1. Sc$_{2}$Zr$_{3}$ (R$\bar{3}$m): r²SCAN convex hull distance ΔE$_{hull}$ 90 meV per atom, crystal binding energy relative to isolated atoms 4.95 eV/atom, total density of states (TDOS) at E$_{F}$ 1.39 per eV per atom, band-structure Sommerfeld coefficient γ$_{band}$ 16.40 mJ/(mol K²), crystallographic density D$_{x}$ 5.08 g/cm^3
2. Ti$_{6}$NbZn (P4/mmm): r²SCAN convex hull distance ΔE$_{hull}$ 69 meV per atom, crystal binding energy relative to isolated atoms 4.50 eV/atom, total density of states (TDOS) at E$_{F}$ 1.15 per eV per atom, band-structure Sommerfeld coefficient γ$_{band}$ 21.68 mJ/(mol K²), crystallographic density D$_{x}$ 5.45 g/cm^3
3. Zr$_{2}$IrAu (Amm2): r²SCAN convex hull distance ΔE$_{hull}$ 0.0 meV per atom, crystal binding energy relative to isolated atoms 6.28 eV/atom, total density of states (TDOS) at E$_{F}$ 0.58 per eV per atom, band-structure Sommerfeld coefficient γ$_{band}$ 5.52 mJ/(mol K²), crystallographic density D$_{x}$ 12.27 g/cm^3, formation energy per atom including spin-orbit coupling -0.821 eV/atom
4. MnPt$_{4}$Zn$_{5}$ (Pmma): r²SCAN convex hull distance ΔE$_{hull}$ 92 meV per atom, crystal binding energy relative to isolated atoms 3.83 eV/atom, total density of states (TDOS) at E$_{F}$ 0.33 per eV per atom, band-structure Sommerfeld coefficient γ$_{band}$ 7.7 mJ/(mol K²), crystallographic density D$_{x}$ 13.58 g/cm^3, formation energy per atom including spin-orbit coupling -0.470 eV/atom
5. Ba$_{2}$PtIn (Cm): r2SCAN+rVV10 convex hull distance ΔE$_{hull}$ 106 meV per atom, crystal binding energy relative to isolated atoms 3.92 eV/atom, total density of states (TDOS) at E$_{F}$ 0.85 per eV per atom, band-structure Sommerfeld coefficient γ$_{band}$ 8.00 mJ/(mol K²), crystallographic density D$_{x}$ 5.96 g/cm^3, formation energy per atom including spin-orbit coupling -0.598 eV/atom
6. MnAg$_{4}$Au$_{4}$ (I4/mmm): r²SCAN convex hull distance ΔE$_{hull}$ 61 meV per atom, crystal binding energy relative to isolated atoms 3.24 eV/atom, total density of states (TDOS) at E$_{F}$ 0.30 per eV per atom, band-structure Sommerfeld coefficient γ$_{band}$ 6.30 mJ/(mol K²), crystallographic density D$_{x}$ 13.64 g/cm^3, formation energy per atom including spin-orbit coupling -0.081 eV/atom
7. Sr$_{2}$Zn$_{15}$Ga$_{2}$ (R$\bar{3}$m): r²SCAN convex hull distance ΔE$_{hull}$ 67 meV per atom, crystal binding energy relative to isolated atoms 1.85 eV/atom, total density of states (TDOS) at E$_{F}$ 0.18 per eV per atom, band-structure Sommerfeld coefficient γ$_{band}$ 8.2 mJ/(mol K²), crystallographic density D$_{x}$ 6.80 g/cm^3
8. BaPdAuZn (R3m): r²SCAN convex hull distance ΔE$_{hull}$ 70 meV per atom, crystal binding energy relative to isolated atoms 3.38 eV/atom, total density of states (TDOS) at E$_{F}$ 0.30 per eV per atom, band-structure Sommerfeld coefficient γ$_{band}$ 2.84 mJ/(mol K²), crystallographic density D$_{x}$ 8.60 g/cm^3, formation energy per atom including spin-orbit coupling -0.623 eV/atom
9. La$_{2}$AuSn (Amm2): r²SCAN convex hull distance ΔE$_{hull}$ 40 meV per atom, crystal binding energy relative to isolated atoms 4.52 eV/atom, total density of states (TDOS) at E$_{F}$ 0.80 per eV per atom, band-structure Sommerfeld coefficient γ$_{band}$ 7.56 mJ/(mol K²), crystallographic density D$_{x}$ 8.10 g/cm^3, formation energy per atom including spin-orbit coupling -0.899 eV/atom
10. TiNbCr$_{4}$ (F$\bar{4}$3m): r²SCAN convex hull distance ΔE$_{hull}$ 92 meV per atom, crystal binding energy relative to isolated atoms 4.09 eV/atom, total density of states (TDOS) at E$_{F}$ 0.55 per eV per atom, band-structure Sommerfeld coefficient γ$_{band}$ 7.86 mJ/(mol K²), crystallographic density D$_{x}$ 7.15 g/cm^3
11. LaNiSi2 (Cmcm): r²SCAN convex hull distance ΔE$_{hull}$ 0.0 meV per atom, crystal binding energy relative to isolated atoms 5.31 eV/atom, total density of states (TDOS) at E$_{F}$ 0.41 per eV per atom, band-structure Sommerfeld coefficient γ$_{band}$ 3.88 mJ/(mol K²), crystallographic density D$_{x}$ 5.85 g/cm^3
12. Pd$_{2}$VTe$_{6}$ (Pnnm): r2SCAN+rVV10 convex hull distance ΔE$_{hull}$ 80 meV per atom, crystal binding energy relative to isolated atoms 3.54 eV/atom, total density of states (TDOS) at E$_{F}$ 0.41 per eV per atom, band-structure Sommerfeld coefficient γ$_{band}$ 8.73 mJ/(mol K²), crystallographic density D$_{x}$ 7.60 g/cm^3, formation energy per atom including spin-orbit coupling -0.332 eV/atom
13. Ca$_{3}$Mg$_{7}$Pt$_{4}$ (C2/m): r²SCAN convex hull distance ΔE$_{hull}$ 33 meV per atom, crystal binding energy relative to isolated atoms 3.64 eV/atom, total density of states (TDOS) at E$_{F}$ 0.38 per eV per atom, band-structure Sommerfeld coefficient γ$_{band}$ 12.6 mJ/(mol K²), crystallographic density D$_{x}$ 5.94 g/cm^3, formation energy per atom including spin-orbit coupling -0.686 eV/atom
14. Ca$_{2}$ZnAl$_{2}$ (C2/m): r²SCAN convex hull distance ΔE$_{hull}$ 45 meV per atom, crystal binding energy relative to isolated atoms 2.85 eV/atom, total density of states (TDOS) at E$_{F}$ 0.60 per eV per atom, band-structure Sommerfeld coefficient γ$_{band}$ 7.15 mJ/(mol K²), crystallographic density D$_{x}$ 2.75 g/cm^3
15. Ba$_{3}$Pd$_{2}$Sb$_{4}$ (C2/m): r2SCAN+rVV10 convex hull distance ΔE$_{hull}$ 60 meV per atom, crystal binding energy relative to isolated atoms 3.94 eV/atom, total density of states (TDOS) at E$_{F}$ 0.39 per eV per atom, band-structure Sommerfeld coefficient γ$_{band}$ 8.28 mJ/(mol K²), crystallographic density D$_{x}$ 6.79 g/cm^3, formation energy per atom including spin-orbit coupling -0.972 eV/atom
16. BaIr$_{3}$Si$_{2}$ (P6/mmm): r²SCAN convex hull distance ΔE$_{hull}$ 73 meV per atom, crystal binding energy relative to isolated atoms 6.18 eV/atom, total density of states (TDOS) at E$_{F}$ 0.29 per eV per atom, band-structure Sommerfeld coefficient γ$_{band}$ 4.08 mJ/(mol K²), crystallographic density D$_{x}$ 12.2 g/cm^3, formation energy per atom including spin-orbit coupling -0.701 eV/atom